| Formula | Space group | Theory | Remark | Total magnetic moment [μB per formula unit] |
|---|---|---|---|---|
| RuNbO4 | Cmmm | LDA | - | 0.00 |
| tetragonal Pd$_{5}$Co$_{3}$ | #123 | BEEF-vdW | - | 7.54 |
| orthorhombic FeCsF$_{4}$ | #51 | r2SCAN+U | - | 0.00 |
| wurtzite MgTe | - | r2SCAN | - | 0.00 |
| orthorhombic Pd$_{4}$NiCoFe$_{4}$Mn$_{2}$ | #25 | PBEsol | another spin order may be lower | 22.08 |
| monoclinic CoFe$_{2}$VTa$_{2}$ | #12 | r2SCAN+SOC | doubtful; another spin order may be lower | 4.98 |
| magnesite (MgCO$_{3}$) | - | r2SCAN+U | - | 0.00 |
| Ag5AlS4 | P-421c | r2SCAN+rVV10 | - | 0.00 |
| trigonal Lu$_{7}$P$_{3}$S$_{6}$ | #162 | r2SCAN | - | 0.00 |
| Co2PtPd | Pmmm | PBE | another spin order may be lower | 4.41 |
| monoclinic Ti$_{6}$BiLa$_{5}$Sb$_{6}$O$_{36}$ | #5 | HSE06 | - | 0.00 |
| hexagonal CrS | #194 | HSE06 | not the ground state | 4.0 |
| hexagonal Ti$_{4}$CuN$_{3}$ | #194 | r2SCAN | - | 0.00 |
| rhombohedral Ta$_{2}$Ti$_{5}$Si$_{2}$N$_{10}$ | #166 | r2SCAN | the magnetic order is undecided | 0.00 |
| triclinic Ti$_{8}$GeO$_{48}$C$_{15}$ | #1 | r2SCANh | - | 0.00 |
| rhombohedral MgMnC$_{2}$O$_{6}$ | #148 | HISS | other calculations of this phase find no net moment | 5.0 |
| orthorhombic NiYBaO$_{4}$ | #47 | r2SCAN+U | the magnetic order is undecided | 1.00 |
| hexagonal InPtEr | #189 | PBE | 4f moments left out | 0.00 |
| orthorhombic NiAgSb | #33 | PBE | - | 0.00 |
| tetragonal Lu$_{5}$CN$_{4}$ | #87 | r2SCAN | - | 0.00 |
| orthorhombic Ni$_{2}$Pd$_{3}$PtFe$_{2}$ | #47 | MS-B86bl | another spin order may be lower | 9.69 |
| orthorhombic TiBaS$_{3}$ | #36 | r2SCAN | - | 0.00 |
| BeSc2S4 | Fd-3m | r2SCAN | - | 0.00 |
| triclinic RhGa$_{5}$Sc$_{2}$O$_{12}$ | #2 | r2SCAN | - | 0.00 |
| TiMnO4 | I-4m2 | r2SCAN | - | 3.0 |
| demicheleite-(Cl) (BiSCl) | #62 | HSE06+D3 | - | 0.00 |
| hexagonal InGdO$_{3}$ | - | r2SCAN | the magnetic order is undecided | 2.33 |
| rhombohedral Ge$_{3}$SiTe$_{4}$ | #166 | r2SCAN+rVV10 | - | 0.00 |
| Al$_{2}$MgSe$_{4}$ spinel | - | r2SCAN+rVV10 | - | 0.00 |
| tetragonal KRbTe | #129 | PBE | - | 0.00 |
| triclinic Ni$_{3}$OF$_{5}$ | #1 | r2SCAN+U | - | 0.00 |
| BiSe2 | C2/m | r2SCAN+rVV10 | - | 0.00 |